Cu3TaS3Se (R3m) / DFT (r2SCAN) / lowest optical phonon frequency at Γ (imaginary shown as negative) 82.46 1/cm / lattice thermal conductivity (κxx + κyy + κzz)/3 at 300 K 4.938 W/(m K) / lattice contribution to the thermal conductivity normal to the c axis at 300 K 4.742 W/(m K) / c-axis component of the lattice thermal conductivity tensor at 300 K 5.331 W/(m K) / average lattice thermal conductivity of the isotopically pure crystal at 300 K 4.981 W/(m K)
PbHg2ZnS4 (I-42m), on the lattice of CdHg2ZnS4 / DFT (PBEsol) / lowest optical phonon frequency at Γ (imaginary shown as negative) -32.50 1/cm
ordered NaIn0.5Ga0.5Te2 (I-42m) / PET-OMat-S (machine-learned potential) / lowest optical phonon frequency at Γ (imaginary shown as negative) 38.10 1/cm
HfMoGe (Pnma), (100) in-plane biaxial strain of +1.5% / SevenNet-l3i5 (machine-learned potential) / lowest optical phonon frequency at Γ (imaginary shown as negative) 68.82 1/cm
V2Rh3 (Immm), under 12 GPa / DFT (r2SCAN) / lowest optical phonon frequency at Γ (imaginary shown as negative) 100.1 1/cm
RuRhZnSn (F-43m) / DFT (r2SCAN) (remark: doubtful: differences from other cells or methods may come from unequal k-meshes, smearings or other settings) / lowest optical phonon frequency at Γ (imaginary shown as negative) 176.7 1/cm
MgPdCuSi (F-43m) / DFT (PBEsol) / lowest optical phonon frequency at Γ (imaginary shown as negative) 107.1 1/cm
Hg2Zn4TeSSe4 (C2) / Stillinger-Weber (force field) / lowest optical phonon frequency at Γ (imaginary shown as negative) 62.59 1/cm